## calcite-type AlBO3 (R-3c, rhombohedral)
GGA-PBE results
cell volume V (hexagonal axes, 30 atoms): 245.4 Å³